First-principles data

Calculations on strontium titanate (110) [Pm-3m]/gallium arsenide (110) [F-43m] with r2SCAN+rVV10 with HSE06 band edges yield a valence-band offset (SrTiO3 minus GaAs) of -3.25 eV and a conduction-band offset (SrTiO3 minus GaAs) of -1.22 eV. As measured, the interface of GaAs with SrTiO3 has a valence band offset of 2.5 eV (GaAs's edge is the higher, MBE film, XPS) and a conduction band offset of 0.6 eV (GaAs's edge is the higher, film, (001) face, 298 K, type-II; from measured valence offset and band gaps; p-GaAs, XPS).